Sr(OH)Cl·4H2O [P-1] by r2SCAN+rVV10 -> valence-band hole effective mass at an angle of 6° to c 6.2 m₀, effective mass of holes at an angle of 17° to [110] 22 m₀, effective mass of holes at an angle of 7° to [1−10] 46 m₀
AlAu4Cu3 [I4/mmm] by DFT-r2SCAN -> perceptual lightness L* 85, redness (a*) 8, CIELAB yellow-blue coordinate b* 19, metric chroma C*_ab 21
Al2SnB2O6F2 [I41/amd], boron vacancy defect by DFT-HSE06 (remark: further charges may be stable) -> (+/-) transition level below the conduction band 4.24 eV, (-/2-) double acceptor level above the valence band 2.48 eV, (-/2-) double acceptor level below the conduction band 2.85 eV, (2-/3-) triple acceptor level above the valence band 3.49 eV, (2-/3-) triple acceptor level below the conduction band 1.84 eV
Au3Rb2FrSb2 [R-3m] by r2SCAN+rVV10 -> rms thermal displacement of Sb atoms parallel to c at 298 K 0.134 Å, √⟨u_⊥c²⟩ of Sb at 298 K 0.155 Å